Calculated properties

glassy Sn0.29Al0.25In0.24Ga0.22O1.65 by r2SCAN+rVV10 (remark: a learned potential made the glass) => Cahill-Pohl minimum thermal conductivity at room temperature 1.1 W m⁻¹ K⁻¹, Cahill-Pohl minimum thermal conductivity at high temperature 1.3 W m⁻¹ K⁻¹, speed of sound (longitudinal) 5.85 km/s, shear-wave velocity V_S 3.00 km/s
Hg5CdS2Se4 (P1) by r2SCAN => V/N 28 A^3/atom
AgAc2LiO4 (P21), (102) surface by r2SCAN => surface energy γ 0.7 J/m^2
BiAg3Se4 (I-42m) by r2SCAN+rVV10 => density of states at the Fermi energy including spin-orbit interaction 0.43 per eV per atom
AgTaSc2 (P4/mmm) by r2SCAN => reflectance (λ = 450 nm) 50 %, reflectance (λ = 550 nm) 58 %, reflectance (λ = 633 nm) 58 %, reflectance (λ = 650 nm) 60 %
NaBS2 (sodium metathioborate) (R-3c), selenium on the sulfur site (2-fold site), 1-in-24 replacement by HSE06 => substitution energy 0.6 eV
IrTi2 (I4/mmm) by r2SCAN => average Bader charge of Ti 0.98 e, average Bader charge of Ir -1.81 e
Zr2CoP (P21/m), (100) surface, ending in P over Zr by r2SCAN => surface energy γ 1.8 J/m^2
Cu12Ge3Si (P4/mmm) by r2SCAN => Si 3p electron count per atom (filled states) 3.4, silicon 3p band centre (filled states only, Fermi level at zero) -4.48 eV
MnMgBi2S4Cl2 (C2/m) by r2SCAN => zz component of the Bi electric-field-gradient tensor in its principal axis system -28.2 ×10²¹ V/m², η_Q(Bi) 0.25, magnitude of C_Q(Bi) 288 MHz, highest-frequency Bi NQR line 47.8 MHz, zz component of the Mg electric-field-gradient tensor in its principal axis system 0.69 ×10²¹ V/m², η_Q(Mg) 0.98
AuUSb2 (P4/nmm) by LDA (remark: not the ground state) => V/N 22 A^3/atom
HgCN2 (mercury(II) cyanamide) (P21/c) by r2SCAN+rVV10 => elastic stiffness C44 7.6 GPa, elastic stiffness C55 6.1 GPa, elastic stiffness C66 23.3 GPa, elastic stiffness C15 13.8 GPa, elastic stiffness C25 5.7 GPa, elastic stiffness C35 0.4 GPa
Zn2Rb4Cs2O5 (C2/m) by r2SCAN => electron DOS mass m_de 0.40 m₀, N_c at room temperature 6.4e+18 cm⁻³, E_CB2 − E_CB1 1.51 eV, hole mass 17 m₀, valence band DOS mass 15 m₀, valence band effective density of states N_v at room temperature 1.4e+21 cm⁻³
glassy hafnium-silicon-oxygen (16.7 at.% Hf, 16.7 at.% Si and 66.7 at.% O), arsenic on the silicon site, averaged over sites by HSE06 (remark: this method failed its lab check; a learned potential made the glass) => U_eff (q = 0) -1.75 eV
TlNaRb2I4 (P2/m) by HSE06 => softest optical mode frequency at q = 0 (negative if unstable) 24.85 1/cm
double perovskite Ca2NaIO6 by r2SCAN => Pugh's ductility index (B/G) 1.71, speed of longitudinal sound waves 6.07 km/s, transverse elastic wave velocity v_t 3.48 km/s, Debye velocity 3.87 km/s, θ_D 494 K, κ_min 1.3 W m⁻¹ K⁻¹